formula, symmetry, system, functional, remark, substitution energy [eV]
ordered Sn0.3Ge0.3Si0.4, Cm, "point defect P_{Ge} (next to 1 Ge, 1 Si and 2 Sn), on 1 of 9 sublattice sites", DFT (LDA), doubtful: it includes the strain energy of another functional's geometry, 0.4